Computed values

r2SCAN+SOC run on BiTe₂ (C2/m) (remark: The undoped crystal's own electrons and holes change the coefficient by 10 μV/K or more up to 10¹⁹ per cm³ at 300 K, up to 10¹⁹ at 600 K and up to 10²⁰ at 900 K, and the second set's often at heavier doping and lower temperature too. Those values hang on the gap, and on giving electrons and holes the same relaxation time. r2SCAN usually makes a gap too narrow. HSE06 gives these bands a gap of 0.15 eV) finished: S (undoped, third-best conducting axis, 300 K) = -10 μV/K, S (undoped, third-best conducting axis, 600 K) = -58 μV/K, S (undoped, third-best conducting axis, 900 K) = -79 μV/K
r2SCAN+rVV10 run on C₁₆H₃₈Br₂N₂O₂ (P1̄) finished: elastic stiffness C44 = 4.2 GPa, elastic stiffness C55 = 9.8 GPa, elastic stiffness C66 = 9.2 GPa, elastic stiffness C14 = 2.9 GPa, elastic stiffness C15 = 4.3 GPa, elastic stiffness C16 = 5.1 GPa
r2SCAN+rVV10 run on Cl₁₂HfSe₂ (Fdd2) finished: energy separation ΔE to the next valence band = 0.00 eV
N12 run on AuO₂Rh (P6₃/mmc) finished: conduction-band effective mass = 0.55 mₑ
r2SCAN+U run on MnTiO4 (P21/c), at 300 K finished: phonon frequency below which 50% of the heat is carried for a grain size of 100 nm = 162 cm-1, phonon frequency below which 90% of the heat is carried for a grain size of 100 nm = 317 cm-1
r2SCAN+rVV10 run on TbMg(100) deposited on Mn₃Ga(001) finished: interface separation energy = 2.54 J/m2, shortest interatomic distance across the interface = 3.08 Å, contact potential difference = -1.38 eV
DFT (r2SCAN) run on Ge₂Y (Cmmm) finished: real dielectric function ε1(633 nm) = -4.4, imaginary part of the dielectric constant at a wavelength of 633 nm = 16
DFT (r2SCAN) run on Ge₂IrRuY (I4̄m2) finished: incompressibility = 157 GPa
DFT (r2SCAN) run on rubidium tetrafluoroaurate(III) (RbAuF₄) (P4/mmm), at 5 GPa (remark: doubtful) finished: minimum first-shell distance around Au = 1.965 Å
r2SCAN with HSE06 band edges run on BiCdS2Br (C2/m), interstitial H (remark: further charges may be stable) finished: E(+/−) - E_VBM = 2.18 eV, E_CBM - E(+/−) = 0.40 eV
rev-vdW-DF2 run on LiIrS2 (P-3m1) finished: wavenumber of the lowest-lying optical phonon at the Brillouin zone centre (negative if imaginary) = 169.1 cm-1
DFT (r2SCAN) run on Sc2Zn3In3 (Pmmm) finished: elastic stiffness C44 = 55.6 GPa, elastic stiffness C55 = 52.9 GPa, elastic stiffness C66 = 53.9 GPa
r2SCAN+rVV10 run on La8GeAs3Se4 (R-3m) finished: As quadrupolar coupling constant CQ (absolute value) = 10.0 MHz, highest ν_NQR(As) = 5.32 MHz
r2SCAN+rVV10 run on gold monochloride (AuCl) (I4₁/amd) finished: elastic stiffness C11 = 29.8 GPa, elastic stiffness C12 = 15.5 GPa, elastic stiffness C13 = 20.9 GPa, elastic stiffness C33 = 52.8 GPa, elastic stiffness C44 = 2.2 GPa, elastic stiffness C66 = 2.3 GPa
r2SCAN shifted to the HSE06 gap run on F₆KPbPd (Imma) finished: n(0) = 1.71, high-frequency dielectric constant = 2.94, n at 589 nm = 1.79, static electronic birefringence = 0.105, Δn(589 nm) = 0.215, Abbe number (νd) = 9.7
r2SCAN+rVV10 shifted to the HSE06 gap run on Cl₆KYZn (P3̄1c) finished: direct-transition absorption onset at α = 1 × 10⁴ cm⁻¹ = 6.02 eV, calculated absorption onset relative to the band gap = 0.03 eV, direct-transition absorption onset at α = 10 × 10⁴ cm⁻¹ = 6.34 eV, α_dir(589 nm) = 0.00 per μm, η_max of an ideal 0.5 μm thick solar cell (direct transitions only) = 0.0 %
r2SCAN+rVV10 run on amorphous Al₂O₃/SnO₂-doped ZnO (9.9 mol% Al₂O₃ and 8.8 mol% SnO₂) (remark: a learned potential made the glass) finished: k_min(300 K) in the Cahill-Pohl model = 0.98 W m-1 K-1, Cahill–Pohl κ_min(T → ∞) = 1.1 W m-1 K-1, speed of sound (longitudinal) = 5.29 km/s, shear sound velocity = 2.70 km/s
hybrid DFT (HSE06) run on CsLiMgPo₂ (I4̄m2) finished: calculated direct band gap = 2.31 eV, calculated band gap with SOC = 1.55 eV, calculated minimum vertical band gap in the presence of SOC = 1.55 eV
DFT (r2SCAN) run on BaCuMgSe₃ (Cmcm) finished: mean Bader charge on barium atoms = 1.45 e, mean Bader charge on copper atoms = 0.42 e, mean Bader charge on magnesium atoms = 1.69 e, mean Bader charge on selenium atoms = -1.19 e
r2SCAN+SOC run on Cu₂GeHgS₂Te₂ (Fmm2) (remark: The undoped crystal's own electrons and holes change the coefficient by 10 μV/K or more up to 10²⁰ per cm³ at 300 K, up to 10²⁰ at 600 K and up to 10²¹ at 900 K, and the second set's often at heavier doping and lower temperature too. Those values, of which some even have their sign reversed, hang on the overlap, and on giving electrons and holes the same relaxation time. r2SCAN can close a real gap. HSE06 gives these bands a gap of 0.40 eV) finished: intrinsic Seebeck coefficient at 300 K = -16 μV/K, intrinsic Seebeck coefficient at 600 K = -21 μV/K, intrinsic Seebeck coefficient at 900 K = -28 μV/K
DFT (r2SCAN) run on double perovskite CuLa₂O₆Rh finished: net magnetization = 0.19 T, spin polarization ratio at the Fermi level = -100 %
r2SCAN+rVV10 run on K₃PaS₈Sc₃ (R3̄m) finished: average volume of potassium atoms by Bader partitioning = 21.0 Å^3, average volume of scandium atoms by Bader partitioning = 10.3 Å^3, average volume of protactinium atoms by Bader partitioning = 19.6 Å^3, average volume of sulfur atoms by Bader partitioning = 31.9 Å^3
SevenNet-l3i5 (machine-learned potential) run on Cu₂HgS₂SeSiTe (Cm), -1% uniaxial strain along [100] finished: wavenumber of the lowest-lying optical phonon at the Brillouin zone centre (negative if imaginary) = 22.78 cm-1
DFT (r2SCAN) run on Au₄Ta (I4/mmm) finished: density = 18.42 g cm⁻³, formation energy with respect to competing phases = -4 meV per atom, crystal binding energy relative to isolated atoms = 4.39 eV atom⁻¹, N(EF) = 0.40 per eV per atom
r2SCAN with HSE06 band edges run on Be₃Se₄Zn (P4̄3m), Al dopant on a Zn site finished: ZPL (h⁺ capture at q = -1) = 3.27 eV, structural relaxation energy after a defect of charge -1 captures a hole = 0.93 eV, average phonon energy ⟨ħω⟩ for hole trapping at a defect of charge -1 = 36 meV, classical nonradiative hole-trapping barrier (defect charge -1 before capture) = 1.47 eV, PL peak position for radiative hole capture by the -1 charge state = 2.34 eV, photoluminescence linewidth at 300 K for recombination of a valence-band hole with the defect in charge state -1 = 0.56 eV
r2SCAN+rVV10 run on Cl₉K₃Mg₂Pb (P3̄m1) finished: calculated minimum vertical band gap in the presence of SOC = 4.09 eV
r2SCAN+rVV10 run on AsBaGePd₂(100) surface (I4/mmm), 8.8 Å film finished: vacuum work function = 3.7 eV
PET-OMat-S (machine-learned potential) run on Au₄Nb (I4/m), -0.8% uniaxial strain along [001] finished: wavenumber of the lowest-lying optical phonon at the Brillouin zone centre (negative if imaginary) = 68.85 cm-1
SevenNet-l3i5+D3(BJ) (machine-learned potential) run on Ag₂BiO₂S₂Sb (Imma) finished: mean atomic volume = 17 Å^3/atom
hybrid DFT (HSE06) run on indium manganite (MnInO₃) (P1̄) finished: calculated direct band gap = 3.26 eV
DFT (r2SCAN) run on Ag₂Ga(112̄0) surface (P6̄2m), outermost layer Ag, subsurface 2 Ag finished: vacuum work function = 4.3 eV
DFT (r2SCAN) run on La₃Mg₃Pd₂Pt (P6̄2m) finished: partial DOS of La 5d states at EF per eV and La atom = 1.25, partial DOS of La 4f states at EF per eV and La atom = 0.15, partial DOS of Pd 4d states at EF per eV and Pd atom = 0.12, partial DOS of Pt 5d states at EF per eV and Pt atom = 0.22